Calculated properties

formula & space group & functional & result \\
\hline
face-centered cubic Ti & - & DFT-LDA & conventional cell volume (4 atoms) 64.24 Å³ \\
BaIn$_{4}$Se$_{7}$ & Pmn2$_{1}$, No. 31 & r2SCAN+rVV10 & cell volume (24 atoms) 712.8 Å³ \\
Sn$_{2}$Si$_{3}$ & R3m, No. 160 & DFT (PBEsol) & conventional cell volume (hexagonal axes, 30 atoms) 774.7 Å³; volume per atom 25.82 Å³ \\
Pb$_{4}$C$_{3}$Ge & P$\bar{4}$m2, No. 115 & r2SCAN meta-GGA & unit cell volume 174.6 Å³; number of formula units Z 1; volume per atom 21.82 Å³ \\
NaCl-type SnS & - & HSE06 hybrid DFT & unit-cell volume 196.3 Å³; number of atoms in the cell 8 \\
Cd$_{2}$HgSe$_{2}$Te & Cm, No. 8 & DFT (PBEsol) & volume of the unit cell (Z = 2) 362.9 Å³ \\
La$_{2}$Ni$_{2}$Cd & P4/mbm, No. 127 & r2SCAN+rVV10 & unit cell volume (10 atoms) 219.5 Å³ \\
Ba$_{2}$Hf$_{2}$P$_{3}$Br$_{3}$ & P$\bar{6}$m2, No. 187 & DFT (PBE) & conventional cell volume 288.8 Å³; number of atoms in the cell 10 \\
Hg$_{2}$Ta$_{2}$O$_{7}$ & Fd$\bar{3}$m, No. 227 & DFT (PBEsol) & volume of the conventional unit cell (Z = 8) 1148 Å³ \\
BaCu$_{2}$SnS$_{4}$ & Ama2, No. 40 & HSE06 hybrid DFT & cell volume V (Z = 4) 757.4 Å³; volume per atom 23.67 Å³ \\
NbVNi$_{4}$ & Pmmn, No. 59 & DFT (PBEsol) & conventional cell volume (Z = 2) 141.7 Å³; volume per atom 11.81 Å³ \\
NbFe$_{6}$Au$_{2}$Ge$_{4}$ & P6/mmm, No. 191 & r2SCAN meta-GGA & volume of the unit cell (Z = 1) 188.1 Å³ \\